r2SCAN gives MgMn3Sn2 (P4mm) a cell volume V of 121.0 Å³, a number of atoms in the cell of 6 and a volume per atom of 20.16 Å³.